Simulation summary

Q: What does PET-OMat-S (machine-learned potential) give for zirconium lithium germanide (ZrLiGe) in I4/mmm?
A: The cell volume V is 216.2 Å³ and the number of atoms in the cell is 12.

Q: What does r²SCAN give for magnesium manganese nitride (MgMn3N) in Pm-3m?
A: The cell volume V is 64.90 Å³, the number of atoms in the cell is 5 and the volume per atom is 12.98 Å³.